formula & symmetry & case & theory & largest lasting moment of a d shell in the paramagnet [μB] & largest instantaneous moment of a d shell [μB] & mass enhancement of the quasiparticles \\
\hline
Zr$_3$Fe (110) surface & P4/mmm & 4.5 Å thick layer & PBEsol+DMFT & 0.329 & 1.789 & 1.154 \\